MgMoO3(SeO3) in P213 by r²SCAN+U -> D_calc 3.51 g/cc
NiPtTe in Pnma by r²SCAN -> D_calc 12.70 g/cc, E_hull (compound itself excluded from the hull) 180 meV atom⁻¹, cohesion energy 4.29 eV atom⁻¹, D(EF) 0.45 per eV per atom
Li2MgZrO4 in I-4m2 by r²SCAN -> D_calc 4.06 g/cc, cohesion energy 5.68 eV atom⁻¹
HfTe in P-6m2 by GGA-PBEsol -> D_calc 11.21 g/cc, D(EF) 0.08 per eV per atom
WSCl4 (tungsten sulfide tetrachloride) in P-1 by r²SCAN+D4 -> D_calc 3.75 g/cc, E_hull (compound itself excluded from the hull) -4 meV atom⁻¹ [observed: density 3.76 g/cm³ (single crystal, X-ray density, X-ray diffraction)]
CsNaAg2Te2 in I4/mcm by r²SCAN -> D_calc 4.90 g/cc, E_hull (compound itself excluded from the hull) 63 meV atom⁻¹, cohesion energy 2.67 eV atom⁻¹
Cu2IO6 in P2/m by r²SCAN+rVV10 -> D_calc 6.03 g/cc, E_hull (compound itself excluded from the hull) 54 meV atom⁻¹, cohesion energy 3.44 eV atom⁻¹
TlCuI2 in I4/mcm by r²SCAN+rVV10 -> D_calc 7.08 g/cc, E_hull (compound itself excluded from the hull) 38 meV atom⁻¹, cohesion energy 2.78 eV atom⁻¹
Ca2Cd2N in P-3m1 by GGA-PBE -> D_calc 4.54 g/cc, E_hull (compound itself excluded from the hull) 4 meV atom⁻¹, cohesion energy 2.62 eV atom⁻¹, D(EF) 0.35 per eV per atom
CaPdGa3 in Cmcm by r²SCAN -> D_calc 6.22 g/cc, E_hull (compound itself excluded from the hull) -18 meV atom⁻¹, cohesion energy 3.59 eV atom⁻¹, D(EF) 0.24 per eV per atom
wurtzite boron monophosphide by r²SCAN -> D_calc 2.97 g/cc, E_hull (compound itself excluded from the hull) 14 meV atom⁻¹, cohesion energy 5.26 eV atom⁻¹ [observed: BP (F-43m): cohesive energy 984 kJ/mol (heats of formation); BP (cubic, F-43m): density 2.97 g/cm³]
LuOI in P4/nmm by vdW-DF3-opt2 -> D_calc 7.81 g/cc, E_hull (compound itself excluded from the hull) -85 meV atom⁻¹
CsCuF3 in P4/mbm by r²SCAN+rVV10 -> D_calc 5.35 g/cc, E_hull (compound itself excluded from the hull) -11 meV atom⁻¹, cohesion energy 3.91 eV atom⁻¹
MgZnO2 in P3m1 by r²SCAN -> D_calc 4.73 g/cc, cohesion energy 4.43 eV atom⁻¹
Na3AsS4 (sodium tetrathioarsenate) in Pmn21 by GGA-PBEsol -> D_calc 2.40 g/cc
La2Fe3Co2Ni12 in R-3m by r²SCAN -> D_calc 8.43 g/cc, E_hull (compound itself excluded from the hull) 74 meV atom⁻¹, D(EF) 0.67 per eV per atom